Task: estimate the r2SCAN shifted to the HSE06 gap result for CuAlGe<sub>2</sub>S<sub>6</sub> in C2/c.
Answer: refractive index at 589 nm (along c) 2.65, refractive index at 589 nm (along b) 2.66 and refractive index at 589 nm (perpendicular to the bc plane) 2.70